| Formula | Symmetry | System | Functional | Remark | Result |
|---|---|---|---|---|---|
| L10 FePt | P4/mmm | dilute Ag solute | r2SCAN meta-GGA | it replaces Fe | heat of solution at saturation 0.59 eV; change of volume 5.1 Å³ per solute atom |
| tetragonal YZnSn2 | P4/nmm | dilute Cu dopant | r2SCAN meta-GGA | it replaces Zn | heat of solution at saturation 0.01 eV; change of volume -2.4 Å³ per solute atom |
| Rh2Al5 | P63/mmc | dilute Sc solute | r2SCAN meta-GGA | it replaces Al | heat of solution at saturation 1.16 eV; change of volume 6.1 Å³ per solute atom |
| tetragonal Zr2TaRu5Si2 | P4/mbm | dilute Ga dopant | r2SCAN meta-GGA | it replaces Ta | heat of solution at saturation -0.04 eV; change of volume -3.7 Å³ per solute atom |
| hexagonal VGe2 | P6222 | dilute As dopant | r2SCAN meta-GGA | it replaces Ge | heat of solution at saturation 0.64 eV; change of volume 1.1 Å³ per solute atom |
| Ti2In5 | P4/mbm | dilute Mn solute | r2SCAN meta-GGA | it replaces Ti | heat of solution at saturation 0.11 eV; change of volume 0.3 Å³ per solute atom; solute moment 4.0 μB |
| orthorhombic Y8Si11 | Imm2 | dilute Ag dopant | r2SCAN meta-GGA | it replaces Si | heat of solution at saturation 0.42 eV; change of volume 7.8 Å³ per solute atom |
| monoclinic Ca2W2N5 | C2/m | dilute Hf dopant | r2SCAN meta-GGA | it replaces W | heat of solution at saturation 0.78 eV; change of volume 4.2 Å³ per solute atom |